Computed values

IrSrBa2 [Immm] was studied in the bands' velocities (r2SCAN, with PBEsol's spin-orbit correction), where its ħω_p (r2SCAN, incl. any SOC correction) equals 2.11 eV.
Within r2SCAN, Rh4YCa2Sb3 [P-4m2] is found to have an ε′(633 nm) of 1.5 and an imaginary part of the dielectric function at 633 nm of 12.
Within r2SCAN, AgAl [C2/m] is found to have a density of states N(E) averaged over approximately EF ± 0.4 eV of 0.245 states/eV per atom.
RhSr2Ge [R3m] was studied in r2SCAN+rVV10, where its dNN(Rh–Ge) equals 2.47 Å, its dNN(Sr–Ge) equals 3.22 Å and its dNN(Sr–Rh) equals 3.22 Å.
AgNi4Zr [F-43m] was studied in r2SCAN, where its Bader partial charge averaged over Zr sites equals 1.71 e, its Bader partial charge averaged over Ni sites equals -0.35 e and its Bader partial charge averaged over Ag sites equals -0.29 e.
Within r2SCAN, PdNa2Se2 [Cmc2_1] is found to have a ΔE_hull of 0.0 meV/atom, an E_coh of 3.21 eV per atom and a density ρ of 4.58 g cm⁻³.
Ga4ZrHf2 [I4/mmm] was studied in r2SCAN, where its V/N equals 18.3 Å³/atom.
Within r2SCAN+rVV10, a random alloy of HfSe1.926O0.074 [P-3m1] (remark: The cell didn't keep the structure that is given, since its atoms moved up to 0.9 Å from their sites, so its values are those of a distorted form) is found to have a ΔE_mix of 7.5 meV/atom, an interaction parameter Ω of 0.314 eV per shared site, a density ρ of 7.34 g cm⁻³ and a deviation from Vegard's law, (V − V_Vegard)/V_Vegard of 1.2 %.
Within r2SCAN, AuCu4Y [F-43m] is found to have an electric field gradient Vzz at Y of 0.00 ×10²¹ V/m², an electric field gradient Vzz at Cu of -3.68 ×10²¹ V/m², an EFG asymmetry parameter η at the Cu site of 0.00, a Cu quadrupolar coupling magnitude of 19.6 MHz, a frequency of the uppermost Cu NQR line of 9.79 MHz and an electric field gradient Vzz at Au of 0.00 ×10²¹ V/m².
Within PBEsol, Ni6TaHf [P-6m2] is found to have a lowest optical-branch frequency at the BZ center (negative for an imaginary mode) of 93.02 cm-1, a basal-plane resistivity due to electron-phonon scattering at 300 K of 30.60 μΩ cm, a phonon-limited resistivity along the c axis at 300 K of 16.56 μΩ cm, a λ of 0.187 and an average distance an electron travels between collisions at 300 K of 11.94 nm.
AgGa6Al [P-1] was studied in r2SCAN, where its interband ε2 at 3 eV equals 11 and its interband ε2 at 5 eV equals 2.9.
Within r2SCAN, CaGeIrO6 [P-31c] (T/K = 600) is found to have a median velocity of phonons carrying heat along the best-conducting direction of 2.6 km s⁻¹ and a median phonon lifetime (heat-carrying modes, κ_max direction) of 6.0 ps.
Within HSE06, the (Al_Sn–Al_Sn) defect complex in tetragonal rutile tin dioxide (remark: shallow levels aren't counted) is found to have a maximum stable charge of 1 e and a lowest stable net charge of -2 e.
Within r2SCAN, MnNiTe [F-43m] is found to have a stiffness coefficient c11 of 162 GPa, a stiffness coefficient c12 of 75.1 GPa and a stiffness coefficient c44 of 53.0 GPa.
Within r2SCAN, W10O29 [P2/m] is found to have a Fermi-level DOS including spin-orbit effects of 0.10 per eV per atom and a cohesive energy including spin-orbit coupling of 6.36 eV per atom.
Within r2SCAN, AgBS2 [R3c] (remark: signs depend on the cell's orientation) is found to have an electronic EO coefficient r22^el of -2.14 pm/V, an electronic EO coefficient r51^el of 1.74 pm/V, an electronic EO coefficient r13^el of 1.23 pm/V and an electronic EO coefficient r33^el of 0.57 pm/V.
Within r2SCAN, AlAg3Y4 [Pmm2] is found to have a net spin moment of 0.07 Bohr magnetons per atom.
Within PBEsol, FeTa [Pm-3m] (parallel spin alignment) is found to have a V/N of 13.9 Å³/atom.
corundum-type Ta2Mg4O9 was studied in HSE06, where its ε∞ equals 3.47, its frequency of the lowest Γ-point optical mode equals 77 cm-1 and its highest zone-centre phonon wavenumber with the longitudinal-optical (LO) correction equals 830 cm-1.
mariinskite (beryllium chromite) was studied in r2SCAN+U, where its B/G equals 1.74, its longitudinal sound velocity vL equals 9.20 km s⁻¹, its speed of sound (transverse waves) equals 5.25 km s⁻¹, its average speed of sound equals 5.83 km s⁻¹, its T_Debye equals 832 K and its amorphous limit of the lattice thermal conductivity equals 2.5 W/(m K).
Within r2SCAN, Al4GaAu3Sr2 [P-4m2] is found to have an average Bader volume per Sr atom of 18.7 Å³, an average Bader volume per Au atom of 35.3 Å³, an average Bader volume per Ga atom of 24.6 Å³ and an average Bader volume per Al atom of 10.9 Å³.
CoNbHfSi2 [C2/m] was studied in r2SCAN, where its stiffness coefficient c11 equals 347 GPa, its stiffness coefficient c12 equals 147 GPa, its stiffness coefficient c13 equals 96.6 GPa, its stiffness coefficient c22 equals 284 GPa, its stiffness coefficient c23 equals 117 GPa and its stiffness coefficient c33 equals 351 GPa.
AuGe3Te4 [Imm2] was studied in r2SCAN+rVV10, where its V/N equals 25.2 Å³/atom.
Within r2SCAN, In5S5Br [Pmn2_1] is found to have an average Bader volume per In atom of 20.4 Å³, an average Bader volume per S atom of 27.9 Å³ and an average Bader volume per Br atom of 31.8 Å³.